Calculated properties

Compound	Space group	Functional	Remark	ΔHf [eV/atom]
ScFeO3	No. 38	PBEsol	not the ground state	-2.35